Calculated properties

When NiAu2In4 (R-3m) (keeping the PdAu2In4 lattice) is calculated with PBEsol+DMFT, the electronic heat capacity coefficient γ is 7.840 mJ/(mol K²). We ran PBEsol+DMFT on MnOsSi2 (P21) (at 12 GPa) and found that its electronic heat capacity coefficient γ is 10.576 mJ/(mol K²). We ran PBEsol+DMFT on HfTiAg3 (P4mm) and found that its electronic heat capacity coefficient γ is 12.025 mJ/(mol K²). When Ti3Ru (Fm-3m) (under an applied pressure of 2.5 GPa) is calculated with PBEsol+DMFT, the electronic heat capacity coefficient γ is 23.464 mJ/(mol K²). When molybdenum monoarsenide (MoAs) (P-6m2) (under uniaxial strain of -3% in the [0001] direction, other dimensions fixed) is calculated with PBEsol+DMFT, the electronic heat capacity coefficient γ is 2.502 mJ/(mol K²). When Ru3PtAl4 (R-3m) is calculated with PBEsol+DMFT, the electronic heat capacity coefficient γ is 5.744 mJ/(mol K²). We ran PBEsol+DMFT on BC2V6 (R-3) and found that its electronic heat capacity coefficient γ is 23.724 mJ/(mol K²). When Ni3CN (Cmcm) is calculated with PBEsol+DMFT, the electronic heat capacity coefficient γ is 6.690 mJ/(mol K²).